DFT results

Within r2SCAN+rVV10, Rb2SnBr5Cl [I4mm] is found to have a unit cell volume (Z = 2) of 580.5 Å³.

Hf6MoCu [Pmmm, no. 47] was studied in MACE-MPA-0 (machine-learned potential), where its unit cell volume (8 atoms) equals 159.9 Å³ and its volume per atom equals 19.99 Å³.